Computed values

[r2SCAN] monoclinic HBO2 (space group Cc): density = 2.64 g/cm³, cohesive energy = 5.46 eV/atom; vs observed: HBO2 (cubic, P-43n): density 2.486 g/cm³ (298 K)
[r2SCAN+rVV10] monoclinic SnCs3F5 (space group Pc): density = 4.81 g/cm³, cohesive energy = 3.96 eV/atom